DFT results

Q: What does r²SCAN give for Y3Au7Si4 in C2/m?
A: The unit cell volume (28 atoms) is 522.2 Å³.

Task: estimate the HSE06 result for TiNiIn in P6_3/mmc.
Answer: volume of the conventional unit cell (6 atoms) 93.16 Å³

Task: estimate the Stillinger-Weber (force field) result for CdHgS2 in R3m.
Answer: volume of the unit cell (hexagonal axes) 299.9 Å³ and number of formula units Z 3

Q: What does PBEsol give for Co2NiSi6 in I4/mmm?
A: The cell volume V (Z = 2) is 226.3 Å³ and the volume per atom is 12.57 Å³.

Task: estimate the PET-OMat-S (machine-learned potential) result for CaCuFe4O8 in R3m.
Answer: unit-cell volume (hexagonal axes, Z = 3) 490.2 Å³ and volume per atom 11.67 Å³

Q: What does r²SCAN give for B3N2As in I-4m2?
A: The cell volume V (Z = 2) is 98.35 Å³.

Task: estimate the r²SCAN result for LaPaO4 in R-3m.
Answer: volume of the conventional unit cell (hexagonal axes) 254.7 Å³ and number of formula units Z 3

Task: estimate the r²SCAN result for Sr2CaAlWN5 in P-1.
Answer: unit cell volume (Z = 2) 322.2 Å³

Task: estimate the GFN1-xTB (tight binding) result for Ge3Si in P-4m2.
Answer: unit-cell volume 94.88 Å³, number of formula units Z 1 and volume per atom 23.72 Å³

Q: What does HSE06 give for CaZnSi in Cmcm?
A: The unit cell volume is 256.5 Å³ and the number of atoms in the cell is 12.

Q: What does PBEsol give for SnSSe in Imma?
A: The volume of the conventional unit cell (Z = 8) is 594.6 Å³.

Q: What does SevenNet-l3i5+D3(BJ) (machine-learned potential) give for CO2 in P42/mnm?
A: The conventional cell volume (Z = 2) is 86.04 Å³.